Computed values

Na2HfS3 (Fddd) was studied in HSE06, where its unit cell volume equals 1987 Å³ and its number of formula units Z equals 16.

α-tetraphosphorus pentasulfide was studied in r2SCAN+rVV10, where its volume of the conventional unit cell (18 atoms) equals 428.4 Å³.

Within PET-OMAD-S (machine-learned potential), TaTiN (P31m) is found to have a unit cell volume (9 atoms) of 112.5 Å³ and a volume per atom of 12.50 Å³.

Rb3Ag2GaS4 (Pna21) was studied in r2SCAN+rVV10, where its unit-cell volume equals 1180 Å³ and its number of atoms in the cell equals 40.

Within vdW-DF-cx, NbZrB2 (Amm2) is found to have a volume of the unit cell (8 atoms) of 98.04 Å³ and a volume per atom of 12.25 Å³.

PtMn4 (I4/m) was studied in r²SCAN (remark: not the ground state; doubtful), where its unit cell volume (Z = 2) equals 114.8 Å³.

β-zirconium nitride chloride was studied in LDA, where its unit cell volume (hexagonal axes, 18 atoms) equals 295.2 Å³ and its volume per atom equals 16.40 Å³.

Within HSE06, CsLaP4O12 (P21) is found to have a conventional cell volume (Z = 2) of 598.3 Å³.